DFT results

1. monoclinic scandium indium nitride Sc2InN3 (P21/m, No. 11): PBEsol conventional cell volume 139.9 Å³, number of formula units Z 2
2. Ti2Nb2MoNi (P4mm): SOGGA conventional cell volume (Z = 1) 91.82 Å³
3. IrPt4 (I4/m): vdW-DF2 conventional cell volume (10 atoms) 170.3 Å³
4. cubic intermetallic Li2CuSn (F-43m, No. 216): r²SCAN conventional cell volume 246.6 Å³, number of formula units Z 4
5. Hg3STe2 (Imm2): PBEsol conventional cell volume 374.2 Å³, number of atoms in the cell 12
6. Ga7N4P3 (R3m): PBEsol conventional cell volume (hexagonal axes) 622.3 Å³, number of formula units Z 3, volume per atom 14.82 Å³
7. rhombohedral Zr2AsSe (R-3m, No. 166): r²SCAN conventional cell volume (hexagonal axes, Z = 3) 251.3 Å³, volume per atom 20.94 Å³
8. trigonal Nb4V2CN5 (P3m1, No. 156): PET-OMAD-S (machine-learned potential) conventional cell volume (Z = 1) 118.3 Å³
9. orthorhombic hafnium zinc phosphide Hf3ZnP (Cmcm, No. 63): PET-OMAD-S (machine-learned potential) conventional cell volume 373.6 Å³, number of formula units Z 4
10. monoclinic niobium carbide Nb10C7 (C2/m, No. 12): r²SCAN conventional cell volume 442.7 Å³, number of formula units Z 2
11. rhombohedral magnesium cadmium zinc selenide MgCd2ZnSe4 (R3m, No. 160): r2SCAN+D3(BJ) conventional cell volume (hexagonal axes) 628.8 Å³, number of atoms in the cell 24, volume per atom 26.20 Å³
12. NaTl-type LiZn (Fd-3m): PBE conventional cell volume (Z = 8) 234.6 Å³
13. monoclinic barium strontium calcium silicide Ba5Sr3Ca8Si8 (Pm, No. 6): r2SCAN+rVV10 conventional cell volume 760.1 Å³, number of formula units Z 1
14. tetragonal lithium silver gallium telluride LiAgGa2Te4 (I-42m, No. 121): LDA conventional cell volume 452.4 Å³, number of atoms in the cell 16
15. tetragonal intermetallic Ti4WCo3 (P4/mmm, No. 123): HSE12 conventional cell volume (Z = 1) 108.7 Å³
16. orthorhombic yttrium nickel silicide Y3Ni4Si4 (Immm, No. 71): r²SCAN conventional cell volume 349.6 Å³, number of atoms in the cell 22
17. K2Ca2I5Br (Amm2): HSE06 conventional cell volume (20 atoms) 798.8 Å³, volume per atom 39.94 Å³
18. monoclinic SbFeNi2O6 (P21/c, No. 14): PBE+U conventional cell volume (Z = 2) 213.2 Å³
19. orthorhombic yttrium scandium indium nitride YSc2InN4 (Pmm2, No. 25): optPBE-vdW conventional cell volume (Z = 1) 102.5 Å³, volume per atom 12.82 Å³
20. FeSi-type CrSi: vdW-DF-cx conventional cell volume (Z = 4) 95.04 Å³
21. hexagonal zirconium nickel aluminum silicide Zr9Ni9Al2Si7 (P-6m2, No. 187): r²SCAN conventional cell volume 407.2 Å³, number of formula units Z 1
22. HgI2 (R-3m): rVV10 conventional cell volume (hexagonal axes, 18 atoms) 665.8 Å³, volume per atom 36.99 Å³
23. cubic Cd4Te3Se (P-43m, No. 215): bond-order (force field) conventional cell volume (8 atoms) 258.5 Å³
24. orthorhombic tungsten aluminum oxide WAlO4 (Immm, No. 71): PBEsol conventional cell volume 489.4 Å³, number of formula units Z 8, volume per atom 10.20 Å³
25. monoclinic praseodymium zinc manganese nitride PrZn3MnN4 (P21/m, No. 11): r²SCAN conventional cell volume 224.6 Å³, number of atoms in the cell 18, volume per atom 12.48 Å³
26. tetragonal CsBF4 (I41/amd, No. 141): r2SCAN+rVV10 conventional cell volume (Z = 4) 450.0 Å³
27. monoclinic AlGa5P2As4 (C2/m, No. 12): r²SCAN conventional cell volume 435.4 Å³, number of atoms in the cell 24
28. orthorhombic Al5InP2As3Sb (Pmm2, No. 25): PET-OMAD-S (machine-learned potential) conventional cell volume 284.8 Å³, number of atoms in the cell 12
29. orthorhombic intermetallic Pd5AuSn2 (Amm2, No. 38): PBEsol conventional cell volume (16 atoms) 257.0 Å³
30. rhombohedral mercury sulfide HgS (R3m, No. 160): PBEsol conventional cell volume (hexagonal axes) 764.2 Å³, number of formula units Z 15, volume per atom 25.47 Å³
31. tetragonal yttrium rhodium gallium silicide YRh2GaSi (P4/nmm, No. 129): PBEsol conventional cell volume 166.4 Å³, number of formula units Z 2
32. orthorhombic intermetallic LaRh2Ga3 (Cmmm, No. 65): PBE conventional cell volume (12 atoms) 219.1 Å³, volume per atom 18.26 Å³